wurtzite MgSe (No. 186) / PET-OMAD-S (machine-learned potential) / unit cell volume (4 atoms) 104.6 Å³ / volume per atom 26.15 Å³
hexagonal MnCoGe (P63/mmc) / PET-OMat-S (machine-learned potential) / unit cell volume (Z = 2) 73.84 Å³
tetragonal O12W4Zr (No. 139) / r2SCAN+U / unit cell volume 431.8 Å³ / number of atoms in the cell 34 / volume per atom 12.70 Å³
tetragonal BO4Sb (No. 141) / GGA-PBE / unit cell volume (Z = 4) 225.4 Å³
rhombohedral Pd2PtSc4Zn (No. 166) / r²SCAN / unit cell volume (hexagonal axes, Z = 3) 431.5 Å³ / volume per atom 17.98 Å³
NaBi3O4Br2 (Amm2) / r²SCAN / unit cell volume (20 atoms) 393.3 Å³
monoclinic Al2As3Ga4P3 (No. 8) / PET-OMat-S (machine-learned potential) / unit cell volume (24 atoms) 533.9 Å³
rhombohedral Au2InSb2Sn (No. 160) / GGA-PBE / unit cell volume (hexagonal axes, Z = 3) 473.0 Å³
half-Heusler AuLuSn / GGA-PBEsol / unit cell volume 282.0 Å³ / number of formula units Z 4 / volume per atom 23.50 Å³
YSbO4 (P21/c) / MACE-MPA-0 (machine-learned potential) / unit cell volume 161.8 Å³ / number of formula units Z 2
SC16 AsGa / bond-order (force field) / unit cell volume (Z = 8) 330.4 Å³
monoclinic Au3IrPd8Sn12 (No. 10) / r²SCAN / unit cell volume 495.4 Å³ / number of atoms in the cell 24
orthorhombic C3Na3O9Y (No. 40) / r2SCAN+rVV10 / unit cell volume 743.0 Å³ / number of atoms in the cell 64 / volume per atom 11.61 Å³
monoclinic LaO4Ta (No. 15) / MACE-MPA-0+D3(BJ) (machine-learned potential) / unit cell volume (24 atoms) 330.6 Å³
YAl2GaN4 (Pm) / GGA-PBEsol / unit cell volume (Z = 1) 99.02 Å³ / volume per atom 12.38 Å³
monoclinic Ag2HfRb2Te4 (No. 12) / PET-OMat-S (machine-learned potential) / unit cell volume (18 atoms) 588.1 Å³ / volume per atom 32.67 Å³